DFT results

At the a photodiode's simulation (drift-diffusion, with HSE06's gap and AMSET on r²SCAN's bands) level, ScAlN2 [Pna21] shows a quantum efficiency η at λ = 248 nm of 100 %.